{"compound": "monoclinic YNd2Li3Se6", "space_group": "C2/m", "method": "r²SCAN", "unit cell volume (Z = 2) [Å³]": 585.6}
{"compound": "hexagonal CuFeCa2As2", "space_group": "P-6m2", "method": "r²SCAN", "volume of the unit cell (6 atoms) [Å³]": 122.3, "volume per atom [Å³]": 20.39}
{"compound": "monoclinic Nb4Sc2Si3C3", "space_group": "C2/c", "method": "r²SCAN", "volume of the unit cell [Å³]": 693.1, "number of formula units Z": 4}
{"compound": "tetragonal Cu2Pt3Mo", "space_group": "P4/mmm", "method": "r²SCAN", "unit cell volume (Z = 1) [Å³]": 84.07, "volume per atom [Å³]": 14.01}
{"compound": "Fe2CoMn3Ni2", "space_group": "R3m", "method": "PBEsol", "remark": "doubtful", "cell volume V (hexagonal axes, 24 atoms) [Å³]": 246.7}
{"compound": "hexagonal VCaB4", "space_group": "P6/mmm", "method": "HSE06", "volume of the conventional unit cell [Å³]": 57.20, "number of atoms in the cell": 6}
{"compound": "ThCr2Si2-type Rh2SrAs2", "method": "OFR2", "cell volume V (10 atoms) [Å³]": 195.0}
{"compound": "rhombohedral Al4Co", "space_group": "R-3m", "method": "PBEsol", "unit cell volume (hexagonal axes) [Å³]": 217.0, "number of formula units Z": 3}